{"formula": "Al1 Cl6 Cs2 Li1", "sg": "Fm3̄m", "xc": "r2SCAN meta-GGA", "unit cell volume [Å³]": 1029, "number of formula units Z": 4}
{"formula": "C3 In5 N1", "sg": "P6₃mc", "xc": "DFT (PBEsol)", "unit cell volume [Å³]": 297.3, "number of atoms in the cell": 18, "volume per atom [Å³]": 16.52}
{"formula": "Tutton's salt Tl₂Fe(SO₄)₂·6H₂O", "xc": "r²SCAN+U", "unit cell volume [Å³]": 683.2, "number of formula units Z": 2, "volume per atom [Å³]": 11.02}
{"formula": "HfZrTi2Se8", "sg": "C222", "xc": "SevenNet-0 (machine-learned potential)", "unit cell volume (24 atoms) [Å³]": 609.4}
{"formula": "Ti2PtSiGe", "sg": "I4/m", "xc": "r²SCAN+SOC", "unit cell volume (Z = 8) [Å³]": 607.0}
{"formula": "Pt4 Si4 Zr3", "sg": "Immm", "xc": "HISS", "unit cell volume [Å³]": 351.5, "number of atoms in the cell": 22}
{"formula": "LT-TiPtGe", "xc": "DFT (PBE)", "unit cell volume (12 atoms) [Å³]": 214.8}
{"formula": "Co1 Nb3 S6", "sg": "P6₃22", "xc": "r2SCAN meta-GGA", "unit cell volume [Å³]": 349.2, "number of atoms in the cell": 20, "volume per atom [Å³]": 17.46}
{"formula": "Co1 Rh7", "sg": "Fm3̄m", "xc": "PET-OMat-S (machine-learned potential)", "remark": "not the ground state", "unit cell volume [Å³]": 439.6, "number of atoms in the cell": 32}
{"formula": "Al1 Mo1 Nb1 W1", "sg": "P4mm", "xc": "AM05", "unit cell volume (Z = 1) [Å³]": 63.38}
{"formula": "Ba3 Ga3 O14 Sb1 Si2", "sg": "P321", "xc": "r2SCAN meta-GGA", "unit cell volume [Å³]": 326.0, "number of formula units Z": 1}
{"formula": "Pt3 Si3 Ti2 Zr1", "sg": "P3m1", "xc": "SCAN+rVV10", "unit cell volume (9 atoms) [Å³]": 154.6}
{"formula": "Cu1 O8 Tm1 W2", "sg": "P2/c", "xc": "HSE06 hybrid DFT", "unit cell volume [Å³]": 292.3, "number of formula units Z": 2}
{"formula": "Au2 In1 Tm2", "sg": "P4/mbm", "xc": "r2SCAN meta-GGA", "unit cell volume (20 atoms) [Å³]": 447.2}
{"formula": "Hf3 N1 V3", "sg": "Fd3̄m", "xc": "r2SCAN meta-GGA", "unit cell volume [Å³]": 1746, "number of atoms in the cell": 112, "volume per atom [Å³]": 15.59}
{"formula": "Ag2 Cl6 Sn1", "sg": "P4/mnc", "xc": "MACE-MPA-0 (machine-learned potential)", "unit cell volume [Å³]": 532.7, "number of atoms in the cell": 18}
{"formula": "Cs2 K2 Se1 Te1", "sg": "Imma", "xc": "SOGGA11", "remark": "doubtful: it relaxed to a cell whose proportions differ from the given one's by over 8%", "unit cell volume [Å³]": 1300, "number of formula units Z": 4, "volume per atom [Å³]": 54.16}
{"formula": "Hf1 Ni1 Si2 Ti1", "sg": "I4̄m2", "xc": "r²SCAN+rVV10", "unit cell volume (10 atoms) [Å³]": 151.1}
{"formula": "Ag1 W3", "sg": "P2/m", "xc": "EAM (force field)", "unit cell volume (Z = 1) [Å³]": 66.92, "volume per atom [Å³]": 16.73}
{"formula": "Ga2 Te5", "sg": "I4/m", "xc": "PET-OMAD-S+D3(BJ) (machine-learned potential)", "unit cell volume [Å³]": 389.6, "number of atoms in the cell": 14}
{"formula": "Rb2Zn3S4", "sg": "Ibam", "xc": "r2SCAN meta-GGA", "unit cell volume [Å³]": 864.4, "number of formula units Z": 4}
{"formula": "Ag2 Hg2 La1 Mg1", "sg": "P3̄m1", "xc": "r²SCAN+D3(BJ)", "unit cell volume [Å³]": 136.2, "number of formula units Z": 1, "volume per atom [Å³]": 22.70}
{"formula": "ilmenite-type CdGeO₃", "xc": "r²SCAN+rVV10", "unit cell volume (hexagonal axes, 30 atoms) [Å³]": 336.6, "volume per atom [Å³]": 11.22}
{"formula": "Zr2Pd3Si", "sg": "R-3m", "xc": "r2SCAN meta-GGA", "unit cell volume (hexagonal axes) [Å³]": 298.3, "number of atoms in the cell": 18, "volume per atom [Å³]": 16.57}
{"formula": "Ge3 Si7", "sg": "R3m", "xc": "r2SCAN meta-GGA", "unit cell volume (hexagonal axes) [Å³]": 625.2, "number of formula units Z": 3, "volume per atom [Å³]": 20.84}
{"formula": "K4 Li6 O5", "sg": "I4/mmm", "xc": "r2SCAN meta-GGA", "unit cell volume [Å³]": 361.2, "number of formula units Z": 2, "volume per atom [Å³]": 12.04}
{"formula": "RbCdClBr2", "sg": "P21/m", "xc": "r2SCAN meta-GGA", "unit cell volume [Å³]": 326.0, "number of atoms in the cell": 10}
{"formula": "Ru6 Si4 Zr1", "sg": "P6̄m2", "xc": "DFT (PBEsol)", "unit cell volume (11 atoms) [Å³]": 153.8, "volume per atom [Å³]": 13.98}
{"formula": "YMn2GeC", "sg": "Cmcm", "xc": "r2SCAN meta-GGA", "unit cell volume (Z = 4) [Å³]": 300.6}
{"formula": "C6H18Si2Se", "sg": "C2/c", "xc": "r²SCAN+D3(BJ)", "unit cell volume (108 atoms) [Å³]": 1095, "volume per atom [Å³]": 10.14}
{"formula": "Br9 Cs2 Rb5 Tl2", "sg": "Amm2", "xc": "r²SCAN+rVV10", "unit cell volume [Å³]": 1607, "number of atoms in the cell": 36, "volume per atom [Å³]": 44.63}
{"formula": "Be1 Na1 P1", "sg": "P6₃/mmc", "xc": "PET-MAD-S 1.6+D3(BJ) (machine-learned potential)", "unit cell volume [Å³]": 98.60, "number of atoms in the cell": 6}